Simulation summary

ScPb (space group Cmcm); PET-OMAD-S (machine-learned potential); lowest optical phonon at the zone centre (negative if imaginary) 48.85 cm⁻¹
BaZnOS (space group #186); r2SCAN+D3(BJ); formation energy -2.04 eV per atom